First-principles data

copper cadmium gallium selenide (CuCd2GaSe4) [#121] was studied in r2SCAN+rVV10, where its elongation of the Wulff shape equals 1.07, its Wulff shape flatness equals 1, its percentage of total facet area from the dominant form in the equilibrium morphology equals 54 %, its Wulff-averaged surface energy equals 0.523 J m-2, its formation energy E_f of 5 nm NPs equals -0.517 eV atom⁻¹ and its degree of sphericity of the equilibrium crystal habit equals 0.93.

Within r²SCAN, the Ta-Sn compound Ta5Sn [#65] is found to have an elongation of the Wulff shape of 1.01, a Wulff shape flatness of 1.091, a Wulff-averaged surface energy of 2.25 J m-2, a formation energy E_f of 5 nm NPs of 0.283 eV atom⁻¹ and a degree of sphericity of the equilibrium crystal habit of 0.94.

sodium tetratitanate [#2] was studied in r2SCAN+rVV10, where its elongation of the Wulff shape equals 1.21, its Wulff shape flatness equals 1.95, its percentage of total facet area from the dominant form in the equilibrium morphology equals 39 %, its Wulff-averaged surface energy equals 0.81 J m-2, its formation energy E_f of 5 nm NPs equals -3.039 eV atom⁻¹ and its degree of sphericity of the equilibrium crystal habit equals 0.84.

RbNaBa5Sc4Sn4 [#107] was studied in r2SCAN+rVV10, where its elongation of the Wulff shape equals 1, its Wulff shape flatness equals 3.14, its percentage of total facet area from the dominant form in the equilibrium morphology equals 62 %, its Wulff-averaged surface energy equals 0.37 J m-2, its formation energy E_f of 5 nm NPs equals -0.386 eV atom⁻¹ and its degree of sphericity of the equilibrium crystal habit equals 0.73.

titanium cobalt phosphide (Ti2Co12P7) [#174] was studied in r²SCAN, where its elongation of the Wulff shape equals 1.02, its Wulff shape flatness equals 1, its Wulff-averaged surface energy equals 2.00 J m-2, its formation energy E_f of 5 nm NPs equals -0.480 eV atom⁻¹ and its degree of sphericity of the equilibrium crystal habit equals 0.95.